Q: What does r2SCAN give for ErCoSi2 in Cmcm?
A: The mean Bader charge on erbium atoms is 1.63 e, the mean Bader charge on cobalt atoms is -1.07 e and the mean Bader charge on silicon atoms is -0.28 e.

Q: What does r2SCAN give for Ag7BiSe6 in R3, #146?
A: The mean Bader charge on silver atoms is 0.34 e, the mean Bader charge on bismuth atoms is 1.16 e and the mean Bader charge on selenium atoms is -0.59 e.

Q: What does r2SCAN give for Zr3N2 in P-3m1, #164?
A: The mean Bader charge on zirconium atoms is 1.30 e and the mean Bader charge on nitrogen atoms is -1.94 e.

Q: What does r2SCAN give for LaCuAgZn3 in P-6m2, #187?
A: The mean Bader charge on lanthanum atoms is 1.44 e, the mean Bader charge on copper atoms is -0.38 e, the mean Bader charge on silver atoms is -0.58 e and the mean Bader charge on zinc atoms is -0.16 e.

Task: estimate the r2SCAN result for Mg4Pt2Zn in R-3m, #166.
Answer: mean Bader charge on magnesium atoms 1.56 e, mean Bader charge on platinum atoms -2.93 e and mean Bader charge on zinc atoms -0.38 e

Task: estimate the r2SCAN result for Ag2AuTe3 in Immm, #71.
Answer: mean Bader charge on silver atoms 0.19 e, mean Bader charge on gold atoms -0.18 e and mean Bader charge on tellurium atoms -0.07 e

Task: estimate the r2SCAN result for Cr2Ru5 in C2/c, #15.
Answer: mean Bader charge on chromium atoms 0.78 e and mean Bader charge on ruthenium atoms -0.31 e

Q: What does r2SCAN give for Rh5Pt12Ag in C2/m, #12?
A: The mean Bader charge on rhodium atoms is 0.27 e, the mean Bader charge on platinum atoms is -0.13 e and the mean Bader charge on silver atoms is 0.28 e.